DFT results

[DFT (PBEsol)] Ca2MgNBi (P4/mmm): entropy at 298.15 K = 151.25 J/(mol K)
[PET-OMAD-S (machine-learned potential)] Al₂Se₅ (I4/m, #87): entropy at 298.15 K = 237.44 J/(mol K)
[DFT (PBEsol)] D022 NbAl₃: entropy at 298.15 K = 88.84 J/(mol K)
[PET-OMAD-S (machine-learned potential)] HfTaC₂ (P4/mmm, #123): entropy at 298.15 K = 81.28 J/(mol K)
[DFT (PBEsol)] HfSeH2 (R3m): entropy at 298.15 K = 69.12 J/(mol K)
[PET-OMAD-S (machine-learned potential)] rutile SnO₂ (P4₂/mnm, #136): entropy at 298.15 K = 57.00 J/(mol K) [experimental value: standard entropy 49 J/(mol K) (tetragonal, 298.15 K)]
[r2SCAN meta-GGA] GeSiC₂ (R3m, #160): entropy at 298.15 K = 43.16 J/(mol K)
[PET-OMAD-S (machine-learned potential)] MgLuNO (P4/mmm, #123): entropy at 298.15 K = 82.56 J/(mol K)
[r2SCAN meta-GGA] hexagonal close-packed K: entropy at 298.15 K = 61.53 J/(mol K) [experimental value: K (Im-3m): standard entropy 15.2 cal/(mol K) (298 K, heat capacity integration)]
[DFT (PBEsol)] CdGaSbSe (R3m): entropy at 298.15 K = 162.00 J/(mol K)
[DFT (PBEsol)] CaYSe₂ (P4/mmm, #123): entropy at 298.15 K = 139.20 J/(mol K)
[PET-OMAD-S (machine-learned potential)] NbS (P6̄m2, #187): entropy at 298.15 K = 51.54 J/(mol K)